{"compound": "Ag2CdSiTe4", "space_group": "I-4", "method": "r²SCAN with the gap of HSE06, with independent particles", "248 nm k value of the film": 1.73, "film n at 248 nm": 2.55}
{"compound": "CrGeAl2", "space_group": "I4/mmm", "method": "vdW-DF-cx", "calculated bandgap energy [eV]": 0.0}